Calculated properties

r2SCAN+rVV10 run on monoclinic Y4MnSe7 (space group Cm) finished: electron occupation of the 4d subshell per yttrium atom = 1.8, electron occupation of the 3d subshell per manganese atom = 5.3, mean energy of the filled manganese 3d states measured from the valence band edge = -2.78 eV, electron occupation of the 4p subshell per selenium atom = 4.8, mean energy of the filled selenium 4p states measured from the valence band edge = -2.43 eV
r2SCAN+rVV10 run on monoclinic SrPb3Sn2Se6 (space group C2/m) finished: electron occupation of the 6s subshell per lead atom = 1.9, mean energy of the filled lead 6s states measured from the valence band edge = -7.79 eV, electron occupation of the 6p subshell per lead atom = 1.6, electron occupation of the 5s subshell per tin atom = 1.9, mean energy of the filled tin 5s states measured from the valence band edge = -5.88 eV, electron occupation of the 5p subshell per tin atom = 1.7